a learned potential (on structures that it relaxed and DFT didn't) gives V₃Si₂O₈ (P2₁/c) (ion: Cu, by: interstitial, directions: 1) a copper interstitial migration energy along the most favorable pathway (machine-learning potential) of 3.00 eV.